crystal & space group & method & remark & result \\
\hline
V₃Sb(100) on a Ti(0001) substrate & - & r²SCAN+rVV10 & - & W_sep 4.20 J/m^2; closest atomic contact across the interface 2.18 Å; work function of V₃Sb minus that of Ti -1.02 eV \\
monoclinic Ba₄MgPu₃O₁₂ & C2/m & r2SCAN & - & electron DOS mass mde 29 mₑ; Nc at 300 K 3.9e+21 cm^-3; ΔE to next CB (same spin) 0.00 eV; valence band DOS mass 23 mₑ; 300 K effective density of valence-band states NV 2.7e+21 cm^-3; ΔE to next VB (same spin) 0.01 eV \\
monoclinic SmAg(C₂O₄)(SO₄)·2H₂O & P2₁/c & r²SCAN+rVV10 & 4f levels left out & hull distance 39 meV atom⁻¹; theoretical density 4.02 g/cc \\
Si(110) contacted by RuB₂ & - & r²SCAN with HSE06 band edges & this method failed its lab check & barrier height ΦBn 0.60 eV; barrier height ΦBp 0.52 eV \\